First-principles data

crystal, symmetry, system, functional, result
Zn3PdAg, C2/c, on the lattice of Ni3PdAg, BLYP, average DOS within approximately ±0.2 eV of the Fermi level 0.270 states/eV per atom
SrIrPtAl5, Imm2, -, DFT (r2SCAN), Ir 5d orbital occupancy per atom 8.3; normalized first moment of the occupied Ir 5d projected density of states about EF -3.21 eV; Pt 5d orbital occupancy per atom 9.1; normalized first moment of the occupied Pt 5d projected density of states about EF -4.38 eV; Al 3p orbital occupancy per atom 2.2; normalized first moment of the occupied Al 3p projected density of states about EF -3.44 eV
La2IrSi3, P6/mmm, -, DFT (r2SCAN), theoretical density 7.05 g/cm3; formation energy ΔEcp relative to the most competing phases -48 meV per atom; cohesive energy Ec 5.82 eV per atom; density of states at the Fermi level 0.33 per eV per atom
TlCu2NbS4, Ama2, -, DFT (r2SCAN), mean Bader effective charge QB of Tl 0.72 e; mean Bader effective charge QB of Cu 0.49 e; mean Bader effective charge QB of Nb 1.78 e; mean Bader effective charge QB of S -0.87 e
MgCd3OTe3, Pm, -, DFT-PBEsol, softest optical mode frequency at q = 0 (negative if unstable) -40.25 cm-1
In2PSb, P3m1, "S substitutional on P (S(P)), 1 in 9", DFT-PBEsol, average DOS within approximately ±0.4 eV of the Fermi level 0.142 states/eV per atom
Nb3V3C5N, P4/mmm, -, DFT-PBEsol, formation energy from the elements -0.60 eV per atom
β-Al0.75In0.5Ga0.75O3/β-AlGaO3 heterostructure on β-Ga2O3(−201), -, -, a dielectric-dependent hybrid with spin–orbit coupling, ΔEc (β-AlGaO3 relative to β-Al0.75In0.5Ga0.75O3) 0.611 eV; calculated energy gap of β-Al0.75In0.5Ga0.75O3 4.969 eV; calculated energy gap of β-AlGaO3 6.054 eV